DFT results

Calculations on Ta5Pd2 (I4/mmm) (+2.4% biaxial strain in the (001) plane) with MACE-MPA-0 (machine-learned potential) yield a lowest optical phonon frequency at Γ (imaginary shown as negative) of 55.23 1/cm.
With r2SCAN, we obtain for AlNbO₄ (aluminium niobate) (Pbcn) a wavenumber of the highest-lying longitudinal polar phonon of 859 1/cm.
Calculations on the Mössbauer signal from 99Ru nuclei in Sc₂RuZn (Fm3̄m) with r2SCAN yield a Ru Mössbauer shift δ (w.r.t. Ru metal) of 0.12 mm/s and an eQV_zz(Ru) of 0.00 mm/s.
Calculations on Mg₁₄ZnCrO₁₆ (Pmmm) with r2SCAN+U yield a band gap pressure coefficient of -7.2 meV/GPa, a calculated change in band gap per unit volumetric strain of 1.20 eV, a logarithmic volume derivative of the magnetic moment of 0.05 and a bulk modulus of 167 GPa.
Calculations on Cu₃AsTe₄ (I4̄2m) with HSE06 yield a calculated band gap Eg of 0.00 eV.
Calculations on Cs₂Ag₂ThS₄ (C2/m) with r2SCAN+rVV10 yield a Th-site Vzz of 18.6 ×10²¹ V/m², a (Vxx − Vyy)/Vzz at the Th site of 0.14, a magnitude of CQ(Th) of 1395 MHz and a highest Th NQR frequency of 417 MHz.
Calculations on Re₃Se₄Br (P2₁/c) with r2SCAN shifted to the HSE06 gap yield a calculated absorption edge offset above Eg of 0.14 eV, an absorption threshold for vertical transitions at α = 10 μm⁻¹ of 2.38 eV, an optical absorption coefficient for vertical transitions at a wavelength of 589 nm of 0.00 per μm and an ideal solar conversion efficiency of a 0.5 micron thick PV cell without phonon-assisted absorption of 15.3 %.
With r2SCAN, we obtain for Nb4Al2CN (P-3m1) a Nb 4d projected DOS at the Fermi level (states/eV per Nb atom) of 0.51, an Al 3p projected DOS at the Fermi level (states/eV per Al atom) of 0.053, a C 2p projected DOS at the Fermi level (states/eV per C atom) of 0.066 and a N 2p projected DOS at the Fermi level (states/eV per N atom) of 0.052.
With r2SCAN, we obtain for Ba₂Pd₂Sn (Fdd2) (remark: metallic, and in good metals electrons carry most of the heat) a ratio of bulk to shear moduli (K/G) of 2.66, a vl of 3.03 km s⁻¹, a shear-wave speed cs of 1.51 km s⁻¹, a Debye sound velocity vD of 1.70 km s⁻¹, a T_Debye of 165 K and a minimum lattice thermal conductivity of 0.36 W/mK.
Calculations on Nb₄MnC₂ (Cmcm) (double counting: fixed, bands: pbesol, kelvin: 600) with PBEsol+DMFT at 600 K with a fixed double counting yield a magnetic-ion share of the DMFT DOS at the gap edge where that share is smaller (0 if gapless or if a wide band sets the gap) of 0.00 %.
Calculations on Sr2CaAlWN5 (P1) with r2SCAN yield an average volume per atom of 16.2 Å³/atom.
With r2SCAN+rVV10, we obtain for a-SiO₂-Y₂O₃-P₂O₅ (molar ratio 79.5:13.9:6.6) (remark: a learned potential made the glass) a harmonic lattice specific heat CV at 500 K of 0.804 J/(g K) and a harmonic lattice specific heat CV at 600 K of 0.852 J/(g K).